{"compound": "TaNi15Si24(01-12) slab", "space_group": "P3m1", "system": "NM calculation", "method": "DFT-r2SCAN", "remark": "perhaps lowered by a distortion", "surface energy [J/m2]": 1.6}
{"compound": "zinc-blende SnGe", "method": "DFT-r2SCAN", "density of states within about 0.2 eV of the Fermi level [states/eV per atom]": 0.015, "shear modulus (Hill average) [GPa]": 36.17, "Young's modulus (Hill average) [GPa]": 89.00, "elastic constant C11 [GPa]": 89.32, "elastic constant C12 [GPa]": 37.87, "elastic constant C44 [GPa]": 45.44}
{"compound": "HfTiSi", "space_group": "P4/nmm", "method": "N12", "remark": "without LO-TO splitting", "highest zone-center phonon frequency [cm-1]": 357}
{"compound": "ferroelectric LiTaO3", "space_group": "R3c", "system": "interstitial As, in the growth that favours it most", "method": "r²SCAN with HSE06 band edges", "formation energy with Fermi level at valence band top (charge -2) [eV]": 15.34, "formation energy with Fermi level at valence band top (charge -3) [eV]": 19.32}
{"compound": "C12H12N2S2", "space_group": "P21/c", "method": "DFT-HSE06", "theoretical least direct gap [eV]": 3.86, "theoretical band gap with spin-orbit coupling [eV]": 3.68}
{"compound": "NbRh2Al", "system": "(110) film, roughly 8 Å in thickness, outermost Al sites occupied by Ga", "method": "DFT-HSE06", "theoretical band gap [eV]": 0.0}
{"compound": "OsC4O4Cl2", "space_group": "P42/mnm", "method": "DFT-HSE06", "theoretical least direct gap [eV]": 3.78, "theoretical band gap with spin-orbit coupling [eV]": 3.58, "theoretical least direct gap with spin-orbit coupling [eV]": 3.65}
{"compound": "Hf2AlB6", "space_group": "P6/mmm", "method": "DFT-r2SCAN", "field gradient Vzz (Hf) [×10²¹ V/m²]": 6.68, "field gradient's asymmetry (Hf)": 0.00, "quadrupole coupling size (Hf) [MHz]": 544, "highest NQR line (Hf) [MHz]": 117, "field gradient Vzz (Al) [×10²¹ V/m²]": 0.99, "field gradient's asymmetry (Al)": 0.00}
{"compound": "InSiTe3", "space_group": "C2/m", "system": "electrons", "method": "HSE06 with spin–orbit coupling", "Seebeck coefficient at 300 K (doping 1e+18 per cm³) [μV/K]": -498, "Seebeck coefficient at 300 K (doping 1e+19 per cm³) [μV/K]": -302, "Seebeck coefficient at 300 K (doping 1e+20 per cm³) [μV/K]": -133, "Seebeck coefficient at 300 K (doping 1e+21 per cm³) [μV/K]": -44}
{"compound": "a-Ge0.39Te0.22Se0.2Sb0.19", "method": "r²SCAN+rVV10", "remark": "a learned potential made the glass", "harmonic heat capacity (100 K) [J/(g K)]": 0.196, "harmonic heat capacity (150 K) [J/(g K)]": 0.227, "harmonic heat capacity (200 K) [J/(g K)]": 0.241, "harmonic heat capacity (250 K) [J/(g K)]": 0.248, "harmonic heat capacity (300 K) [J/(g K)]": 0.252, "harmonic heat capacity (400 K) [J/(g K)]": 0.256}
{"compound": "LiPaAsN", "space_group": "P4/nmm", "method": "r²SCAN shifted to the HSE06 gap", "refractive index at 589 nm (across c)": 4.34, "refractive index at 589 nm (along c)": 4.35}
{"compound": "Th(C2O4)2·4H2O", "space_group": "C2/c", "method": "DFT-HSE06", "theoretical least direct gap [eV]": 5.03, "theoretical band gap with spin-orbit coupling [eV]": 5.02, "theoretical least direct gap with spin-orbit coupling [eV]": 5.02}
{"compound": "Mg6Rh5Ir", "space_group": "Immm", "system": "193Ir Mössbauer spectrum", "method": "DFT-r2SCAN", "isomer shift against Ir metal (Ir) [mm/s]": -0.17}
{"compound": "VMnIrZn", "space_group": "F-43m", "method": "r²SCAN with spin–orbit coupling", "orbital moments (spins along a, Mn) [μB]": 0.030, "orbital moments (spins along a, Ir) [μB]": 0.064}
{"compound": "SrBe2N2", "space_group": "I4/mcm", "system": "T/K = 300", "method": "DFT-r2SCAN", "median speed (heat carriers along the best direction) [km/s]": 5.0, "median lifetime (heat carriers along the best direction) [ps]": 3.1}
{"compound": "Zr3CuGa3", "space_group": "C2/m", "method": "DFT-r2SCAN", "resistivity times mean free path along worst axis [×10⁻¹⁶ Ω m²]": 29.4, "spin polarisation of current [%]": 17}